Formula  Symmetry  Theory  Formation energy per atom [eV per atom]
K3Rb2AtO6  C2/m, #12  r²SCAN  -1.3
Heusler Ni2MgSb  -  LDA  -0.2
Hf6PdSe2  P-62m  r²SCAN  -0.6
Au2NiGeO4  P2/m, #10  r²SCAN+U  -1.1
ordered Sr2InZn3Sn1.5Ge2.5  Fmm2, #42  GGA-PBEsol  -0.3
Heusler InFeCo2  -  r²SCAN  0.0
ZrNi2Ge  P6_3/mmc, #194  r²SCAN  -0.6
SrInGeH  P3m1  MACE-MPA-0 (machine-learned potential)  -0.4